| formula | space group | theory | result |
|---|---|---|---|
| A15 V3Au | No. 223 | PBEsol | unit cell volume 111.0 Å³; number of formula units Z 2; volume per atom 13.87 Å³ |
| Ca2MoSeO8 | No. 82 | r2SCAN | unit cell volume 305.7 Å³; number of formula units Z 2 |
| Ge-III | - | GFN1-xTB (tight binding) | unit cell volume 268.3 Å³; number of atoms in the cell 12; volume per atom 22.36 Å³ |
| TaPbSe2 | No. 187 | PBE | unit cell volume (Z = 1) 99.87 Å³ |
| Cr2S2ClI | No. 25 | rev-vdW-DF2 | unit cell volume 135.0 Å³; number of formula units Z 1; volume per atom 22.51 Å³ |
| Co | No. 139 | LDA | unit cell volume 20.40 Å³; number of atoms in the cell 2 |
| anti-CdCl2-type Cs2O | No. 166 | r2SCAN+rVV10 | unit cell volume (hexagonal axes) 287.2 Å³; number of atoms in the cell 9 |
| BiSbO3 | No. 33 | SevenNet-l3i5 (machine-learned potential) | unit cell volume 383.4 Å³; number of atoms in the cell 20; volume per atom 19.17 Å³ |
| YTiF6 | Fm-3m | PBEsol | unit cell volume 560.7 Å³; number of atoms in the cell 32 |
| Hf3Ni4Ge2Si2 | No. 71 | r2SCAN | unit cell volume 313.0 Å³; number of formula units Z 2 |
| Sc2BO | No. 164 | r2SCAN | unit cell volume 98.24 Å³; number of formula units Z 2 |
| Sn4Ge5Si5 | No. 160 | PBEsol | unit cell volume (hexagonal axes, 42 atoms) 1048 Å³ |
| CsSnBr2I | No. 38 | PBEsol | unit cell volume 406.7 Å³; number of formula units Z 2; volume per atom 40.67 Å³ |
| CuNiO2 | Pmmm | PET-OMat-S (machine-learned potential) | unit cell volume 37.87 Å³; number of atoms in the cell 4 |
| chalcopyrite AgGaS2 | I-42d | PET-MAD-S 1.6 (machine-learned potential) | unit cell volume (Z = 4) 344.7 Å³ |
| BaMgO2 | No. 152 | PET-OMat-S (machine-learned potential) | unit cell volume (12 atoms) 211.2 Å³ |